r²SCAN+rVV10 predicts that PuSb2 (space group #64) (remark: One compound that might be among its lowest competing phases, Pu2Sb5 (structure by analogy, space group P2_1/m, with 28 atoms in its primitive cell), went uncalculated, so the energy above the hull may be too low) has an energy above hull of 0.0 meV/atom.